{"compound": "CaPd2In7", "space_group": "I4/mmm", "method": "r2SCAN", "volume of the unit cell [Å³]": 463.4, "number of atoms in the cell": 20, "volume per atom [Å³]": 23.17}
{"compound": "BaPdSiGe2", "space_group": "Fmm2", "method": "r2SCAN", "volume of the unit cell (20 atoms) [Å³]": 421.0}
{"compound": "BaIn11Sn", "space_group": "C2/m", "method": "r2SCAN", "volume of the unit cell [Å³]": 737.1, "number of atoms in the cell": 26, "volume per atom [Å³]": 28.35}
{"compound": "CaCuO2", "space_group": "P4/mmm", "method": "WC", "volume of the unit cell [Å³]": 46.37, "number of formula units Z": 1}
{"compound": "VCoRuSi", "space_group": "P4/nmm", "method": "r2SCAN", "volume of the unit cell (Z = 2) [Å³]": 96.56, "volume per atom [Å³]": 12.07}
{"compound": "Pd4InGaAl4", "space_group": "C2/m", "method": "r2SCAN", "volume of the unit cell [Å³]": 334.4, "number of formula units Z": 2, "volume per atom [Å³]": 16.72}
{"compound": "IrCu", "space_group": "P-6m2", "method": "PBEsol", "volume of the unit cell [Å³]": 26.09, "number of formula units Z": 1}
{"compound": "Al3NP2", "space_group": "P3m1", "method": "PET-OMat-S (machine-learned potential)", "volume of the unit cell (Z = 1) [Å³]": 103.1}
{"compound": "SrSnPCl", "space_group": "R3m", "method": "PET-OMat-S (machine-learned potential)", "remark": "doubtful: it relaxed to a cell whose proportions differ from the given one's by over 8%", "volume of the unit cell (hexagonal axes) [Å³]": 397.4, "number of formula units Z": 3}
{"compound": "KCe(CO3)(PO4)", "space_group": "P21", "method": "r2SCAN", "volume of the unit cell [Å³]": 316.4, "number of formula units Z": 2}
{"compound": "TlBa2NbO6", "space_group": "R-3", "method": "HSE06", "volume of the unit cell (hexagonal axes) [Å³]": 443.4, "number of atoms in the cell": 30}
{"compound": "BaSrBi6", "space_group": "P4/mmm", "method": "PET-OMAD-S (machine-learned potential)", "volume of the unit cell [Å³]": 253.2, "number of formula units Z": 1}
{"compound": "Si2Se", "space_group": "Ama2", "method": "r2SCAN", "volume of the unit cell [Å³]": 261.8, "number of atoms in the cell": 12}
{"compound": "ScIr2Hf", "space_group": "Fm-3m", "method": "PBEsol", "volume of the unit cell (16 atoms) [Å³]": 267.1}
{"compound": "SnSi2N4", "space_group": "Pm", "method": "PBEsol", "volume of the unit cell (Z = 2) [Å³]": 168.2}
{"compound": "Mo3NbC2N2", "space_group": "R-3m", "method": "PET-MAD-S 1.6 (machine-learned potential)", "volume of the unit cell (hexagonal axes, 24 atoms) [Å³]": 254.5}
{"compound": "LuYCu2Te4", "space_group": "P2/m", "method": "r2SCAN+rVV10", "volume of the unit cell (8 atoms) [Å³]": 214.9, "volume per atom [Å³]": 26.86}
{"compound": "Sr3CuAg2As3", "space_group": "R32", "method": "r2SCAN", "volume of the unit cell (hexagonal axes, 27 atoms) [Å³]": 658.1, "volume per atom [Å³]": 24.37}
{"compound": "Zr3Co5Si", "space_group": "P-3m1", "method": "r2SCAN", "volume of the unit cell (18 atoms) [Å³]": 249.7}
{"compound": "Cs3Nb2BiO9", "space_group": "P-3m1", "method": "MACE-MPA-0 (machine-learned potential)", "volume of the unit cell (15 atoms) [Å³]": 237.4}
{"compound": "CsTlPb", "space_group": "Cm", "method": "r2SCAN", "volume of the unit cell (Z = 4) [Å³]": 537.5}
{"compound": "CaMnO2", "space_group": "P4/mmm", "method": "MACE-MPA-0 (machine-learned potential)", "remark": "not the ground state", "volume of the unit cell [Å³]": 52.74, "number of formula units Z": 1}
{"compound": "Na2O", "space_group": "P-3m1", "method": "HSE06", "volume of the unit cell (Z = 1) [Å³]": 59.26}
{"compound": "ZrTiO4", "space_group": "I-4m2", "method": "LDA", "volume of the unit cell [Å³]": 149.5, "number of atoms in the cell": 12}